When Hf2ZrCr3N6 in P-62m is calculated with PBEsol+DMFT, the largest lasting moment of a d shell in the paramagnet is 0.576 μB, the largest instantaneous moment of a d shell is 1.984 μB and the mass enhancement of the quasiparticles is 1.507.